Calculated properties

When orthorhombic Ca₄H₂F₂Br₃Cl (Fmm2) is calculated with HSE06+D3(BJ), the unit-cell volume is 870.5 Å³ and the number of atoms in the cell is 48.

When orthorhombic tantalum tungsten molybdenum silicide (TaW₂MoSi₈) (Pmmm) is calculated with DFT-HSE06, the unit-cell volume (Z = 1) is 163.1 Å³.

We ran DFT-r2SCAN on LuIr3 (Pm-3m) and found that its unit-cell volume is 63.52 Å³ and its number of formula units Z is 1.

We ran r²SCAN+rVV10 on orthorhombic cesium silver cadmium selenide (CsAgCdSe₂) (Cmme) and found that its unit-cell volume is 603.6 Å³, its number of formula units Z is 4 and its volume per atom is 30.18 Å³.

When tetragonal bismuth pyrotitanate (Bi₂Ti₂O₇) (P4₁2₁2) is calculated with r²SCAN+U, the unit-cell volume is 566.3 Å³ and the number of formula units Z is 4.

When LiZnPdF6 (P42nm) is calculated with DFT-r2SCAN, the unit-cell volume is 204.5 Å³ and the number of formula units Z is 2.

We ran DFT-PBEsol on trigonal Sr₆Pt₂Pd intermetallic (P3̄1m) and found that its unit-cell volume is 326.2 Å³ and its number of formula units Z is 1.

We ran DFT-r2SCAN on triclinic barium beryllium neptunium nitride (BaBeNpN₃) (P1̄) and found that its unit-cell volume is 190.8 Å³, its number of atoms in the cell is 12 and its volume per atom is 15.90 Å³.

We ran DFT-r2SCAN on rhombohedral vanadium manganese carbide (V₄Mn₂C₅) (R3̄m) and found that its unit-cell volume (hexagonal axes, Z = 3) is 307.6 Å³.

When Mg2PtSn (P4/mmm) is calculated with DFT (LDA), the unit-cell volume (4 atoms) is 74.72 Å³.

When Sr2Ni6Sn (C2/m) is calculated with DFT-HSE06, the unit-cell volume is 301.5 Å³, the number of formula units Z is 2 and the volume per atom is 16.75 Å³.

When Sn8Nb7O24(AsO4) (Cm) is calculated with r²SCANh, the unit-cell volume (Z = 2) is 1240 Å³.